{"formula": "inverse spinel Zn2SnO4", "sg": "Imma", "lab value": "Zn2SnO4 (spinel, Fd-3m): density 6.393 g/cm³ (X-ray density)", "xc": "DFT-r2SCAN", "density [g cm⁻³]": 6.42, "E_hull (compound itself excluded from the hull) [meV per atom]": 19, "E_coh [eV per atom]": 4.23}
{"formula": "Y3ScO6 (yttrium scandium oxide)", "sg": "R-3", "xc": "DFT-PBE", "density [g cm⁻³]": 4.73, "E_hull (compound itself excluded from the hull) [meV per atom]": -4, "E_coh [eV per atom]": 7.12}
{"formula": "PrRhTe (praseodymium rhodium telluride)", "sg": "I41md", "xc": "DFT-r2SCAN", "density [g cm⁻³]": 8.41, "E_hull (compound itself excluded from the hull) [meV per atom]": 53, "N(EF) [per eV per atom]": 0.40}
{"formula": "AlAsO4", "sg": "I-4", "lab value": "AlAsO4 (alarsite, P3121): density 3.32 g/cm³", "xc": "DFT-r2SCAN", "density [g cm⁻³]": 2.82, "E_hull (compound itself excluded from the hull) [meV per atom]": 13, "E_coh [eV per atom]": 5.13}
{"formula": "YPd2Si2 (yttrium palladium silicide)", "sg": "I4/mmm", "xc": "DFT-r2SCAN", "density [g cm⁻³]": 7.00, "E_hull (compound itself excluded from the hull) [meV per atom]": -70, "E_coh [eV per atom]": 5.31, "N(EF) [per eV per atom]": 0.42}
{"formula": "intermetallic CaCu2Sn", "sg": "R-3m", "xc": "DFT-r2SCAN", "density [g cm⁻³]": 5.72, "E_coh [eV per atom]": 3.54, "N(EF) [per eV per atom]": 0.243}
{"formula": "Li2CdSe2 (lithium cadmium selenide)", "sg": "P-4m2", "xc": "r²SCAN+rVV10", "density [g cm⁻³]": 4.31, "E_hull (compound itself excluded from the hull) [meV per atom]": 67, "E_coh [eV per atom]": 3.07}
{"formula": "PdAlF5 (palladium aluminum fluoride)", "sg": "Imma", "case": "spin polarization neglected", "xc": "r²SCAN+rVV10", "density [g cm⁻³]": 3.59, "E_coh [eV per atom]": 4.54}
{"formula": "IrSeI", "sg": "Pmmn", "xc": "r²SCAN+rVV10", "density [g cm⁻³]": 8.33, "E_coh [eV per atom]": 4.15, "N(EF) [per eV per atom]": 0.074}
{"formula": "B-V2O5", "sg": "C2/c", "lab value": "V2O5 (Pmmn): density 3.4 g/cm³ (given as relative density), cohesive energy 5.68 eV per atom (atomization enthalpy at 298 K, from measured heats, thermochemical cycle)", "xc": "DFT-r2SCAN", "density [g cm⁻³]": 4.23, "E_coh [eV per atom]": 5.79}
{"formula": "Li2SnSe3", "sg": "Cc", "lab value": "Li2SnSe3 (monoclinic): density 4.078 g/cm³ (single crystal, calculated from X-ray cell)", "xc": "optB86b-vdW", "density [g cm⁻³]": 4.00}
{"formula": "CuInSi2SbAs3", "sg": "P1", "xc": "DFT-r2SCAN", "density [g cm⁻³]": 5.09, "E_hull (compound itself excluded from the hull) [meV per atom]": 57, "E_coh [eV per atom]": 3.46}
{"formula": "orthorhombic CuGeO3", "lab value": "density 5.11 g/cm³", "xc": "r²SCAN+rVV10", "density [g cm⁻³]": 5.23, "E_hull (compound itself excluded from the hull) [meV per atom]": 64, "E_coh [eV per atom]": 4.72}
{"formula": "Bi2AlS4I", "sg": "C2/m", "xc": "optB86b-vdW", "density [g cm⁻³]": 5.70, "E_hull (compound itself excluded from the hull) [meV per atom]": 31}
{"formula": "MnF4", "sg": "Cmce", "xc": "r²SCAN+rVV10", "density [g cm⁻³]": 3.91, "E_coh [eV per atom]": 3.96}
{"formula": "Rb3(OH)3·2H2O", "sg": "Pm", "xc": "DFT-PBEsol", "density [g cm⁻³]": 3.07}